DFT results

Within r2SCAN, Al2NiTb (Cmcm) is found to have an Al quadrupolar coupling constant CQ (absolute value) of 7.83 MHz and a highest Al NQR frequency of 2.34 MHz.
LiSr3FeO6 (R-3c) was studied in r2SCAN+U, where its O quadrupolar coupling constant CQ (absolute value) equals 6.46 MHz and its highest O NQR frequency equals 1.94 MHz.
PdVTi (P4/nmm) was studied in r2SCAN, where its V quadrupolar coupling constant CQ (absolute value) equals 3.18 MHz, its highest V NQR frequency equals 0.682 MHz, its principal EFG component Vzz at the Pd site equals -10.5 ×10²¹ V/m², its palladium electric field gradient (EFG) asymmetry parameter equals 0.00, its Pd quadrupolar coupling constant CQ (absolute value) equals 168 MHz and its highest Pd NQR frequency equals 50.4 MHz.
Gd4Sb3 (I-43d) was studied in r2SCAN+rVV10, where its Sb quadrupolar coupling constant CQ (absolute value) equals 88.3 MHz and its highest Sb NQR frequency equals 26.5 MHz.
Rb4IBr2Cl (Imma) was studied in r2SCAN+rVV10, where its Cl quadrupolar coupling constant CQ (absolute value) equals 1.13 MHz and its highest Cl NQR frequency equals 0.570 MHz.
Within r2SCAN, Mo3ZrNa2O12 (C2/c) is found to have a Zr quadrupolar coupling constant CQ (absolute value) of 15.0 MHz and a highest Zr NQR frequency of 4.47 MHz.
Within r2SCAN, Ni2LaAs2 (I4/mmm) is found to have a Ni quadrupolar coupling constant CQ (absolute value) of 5.96 MHz, a highest Ni NQR frequency of 2.98 MHz, a principal EFG component Vzz at the As site of 14.5 ×10²¹ V/m², an arsenic electric field gradient (EFG) asymmetry parameter of 0.00, an As quadrupolar coupling constant CQ (absolute value) of 109 MHz and a highest As NQR frequency of 54.6 MHz.
Rb3Nb3O6(BO3)2 (P31m) was studied in r2SCAN, where its Nb quadrupolar coupling constant CQ (absolute value) equals 15.5 MHz, its highest Nb NQR frequency equals 2.46 MHz, its principal EFG component Vzz at the B site equals 2.39 ×10²¹ V/m², its boron electric field gradient (EFG) asymmetry parameter equals 0.00, its B quadrupolar coupling constant CQ (absolute value) equals 2.35 MHz and its highest B NQR frequency equals 1.17 MHz.
ZrMnRbS3 (Cmcm) was studied in r2SCAN, where its Mn quadrupolar coupling constant CQ (absolute value) equals 31.7 MHz, its highest Mn NQR frequency equals 9.49 MHz, its principal EFG component Vzz at the Zr site equals 2.37 ×10²¹ V/m², its zirconium electric field gradient (EFG) asymmetry parameter equals 0.45, its Zr quadrupolar coupling constant CQ (absolute value) equals 10.1 MHz and its highest Zr NQR frequency equals 2.92 MHz.
BiLaNaKO5 (P4/nmm) was studied in r2SCAN, where its Na quadrupolar coupling constant CQ (absolute value) equals 1.60 MHz, its highest Na NQR frequency equals 0.801 MHz, its principal EFG component Vzz at the La site equals -1.83 ×10²¹ V/m², its lanthanum electric field gradient (EFG) asymmetry parameter equals 0.00, its La quadrupolar coupling constant CQ (absolute value) equals 9.13 MHz and its highest La NQR frequency equals 1.96 MHz.
AlRbP2Se7 (C2) was studied in r2SCAN+rVV10, where its Al quadrupolar coupling constant CQ (absolute value) equals 2.31 MHz, its highest Al NQR frequency equals 0.674 MHz, its principal EFG component Vzz at the P site equals 2.56 ×10²¹ V/m² and its phosphorus electric field gradient (EFG) asymmetry parameter equals 0.12.
SnScNaCl6 (P-31c) was studied in r2SCAN+rVV10, where its Cl quadrupolar coupling constant CQ (absolute value) equals 15.9 MHz and its highest Cl NQR frequency equals 8.41 MHz.
ZrAg4S4 (I-42m) was studied in r2SCAN, where its S quadrupolar coupling constant CQ (absolute value) equals 3.42 MHz and its highest S NQR frequency equals 1.71 MHz.
Within r2SCAN, Ir2TiCa (P4/mmm) is found to have a Ti quadrupolar coupling constant CQ (absolute value) of 7.36 MHz and a highest Ti NQR frequency of 1.58 MHz.
MnNi2CuN (P4/mmm) was studied in r2SCAN, where its Ni quadrupolar coupling constant CQ (absolute value) equals 10.4 MHz, its highest Ni NQR frequency equals 5.60 MHz, its principal EFG component Vzz at the Cu site equals -2.62 ×10²¹ V/m², its copper electric field gradient (EFG) asymmetry parameter equals 0.00, its Cu quadrupolar coupling constant CQ (absolute value) equals 13.9 MHz and its highest Cu NQR frequency equals 6.96 MHz.
NiCuNa2F6 (P2_1/c) was studied in r2SCAN+U, where its Cu quadrupolar coupling constant CQ (absolute value) equals 139 MHz, its highest Cu NQR frequency equals 70.0 MHz, its principal EFG component Vzz at the Ni site equals -4.04 ×10²¹ V/m², its nickel electric field gradient (EFG) asymmetry parameter equals 0.12, its Ni quadrupolar coupling constant CQ (absolute value) equals 15.8 MHz and its highest Ni NQR frequency equals 7.94 MHz.
Within r2SCAN+U, CoTm2BaO5 (Pnma) is found to have a Co quadrupolar coupling constant CQ (absolute value) of 103 MHz and a highest Co NQR frequency of 21.4 MHz.
Within r2SCAN, SrCl2O6 (Fdd2) is found to have a Cl quadrupolar coupling constant CQ (absolute value) of 57.2 MHz and a highest Cl NQR frequency of 28.6 MHz.
Within r2SCAN, Pd4RhFe4 (I4/mmm) is found to have a Pd quadrupolar coupling constant CQ (absolute value) of 49.0 MHz and a highest Pd NQR frequency of 14.5 MHz.
Within r2SCAN, RbSrZnF6 (Imma) is found to have a Sr quadrupolar coupling constant CQ (absolute value) of 62.4 MHz, a highest Sr NQR frequency of 10.4 MHz, a principal EFG component Vzz at the Zn site of -8.47 ×10²¹ V/m², a zinc electric field gradient (EFG) asymmetry parameter of 0.03, a Zn quadrupolar coupling constant CQ (absolute value) of 25.0 MHz and a highest Zn NQR frequency of 7.50 MHz.
Within r2SCAN, Ga3ZnAu4Ba2 (P-4m2) is found to have a Zn quadrupolar coupling constant CQ (absolute value) of 14.2 MHz and a highest Zn NQR frequency of 4.26 MHz.
Within r2SCAN+rVV10, CmSI (R-3m) is found to have an I quadrupolar coupling constant CQ (absolute value) of 40.8 MHz and a highest I NQR frequency of 12.2 MHz.
CdSrBaSbP (Cmc2_1) was studied in r2SCAN+rVV10, where its Sb quadrupolar coupling constant CQ (absolute value) equals 287 MHz, its highest Sb NQR frequency equals 80.6 MHz, its principal EFG component Vzz at the P site equals -6.12 ×10²¹ V/m² and its phosphorus electric field gradient (EFG) asymmetry parameter equals 0.68.
CrLi4GeO6 (C2) was studied in r2SCAN+U, where its Ge quadrupolar coupling constant CQ (absolute value) equals 20.6 MHz and its highest Ge NQR frequency equals 3.43 MHz.